1L-ZrSSe/1L-Mo₀.₅W₀.₅Se₂ by r²SCAN+rVV10 with HSE06 band edges (remark: this method failed a lab check: barrier for holes) -> valence band step from ZrSSe to Mo₀.₅W₀.₅Se₂ 0.831 eV
Mo0.25W0.75S2 on PtS2 by r²SCAN+rVV10 with HSE06 band edges (remark: this method failed a lab check: barrier for holes) -> valence band step from Mo₀.₂₅W₀.₇₅S₂ to PtS₂ -0.929 eV
1L-GeS/1L-SnS₂ by r²SCAN+rVV10 with HSE06 band edges (remark: this method failed a lab check: barrier for holes) -> valence band step from GeS to SnS₂ -1.77 eV
1L-HfNCl/1L-ZrNI by r²SCAN+rVV10 with HSE06 band edges (remark: this method failed a lab check: barrier for holes) -> valence band step from HfNCl to ZrNI 2.118 eV